TaAu5 (space group P4/mmm) by r2SCAN => unit cell volume 104.9 Å³, number of formula units Z 1
V3S2 (space group I4/mmm, #139) by HSE06+D3(BJ) => cell volume (10 atoms) 127.3 Å³, volume per atom 12.73 Å³
Be2Zn3O5 (space group P21, #4) by PBE => unit cell volume (Z = 2) 196.4 Å³, volume per atom 9.820 Å³
ScAsS (space group P4/nmm) by optPBE-vdW => volume of the unit cell 111.7 Å³, number of atoms in the cell 6, volume per atom 18.62 Å³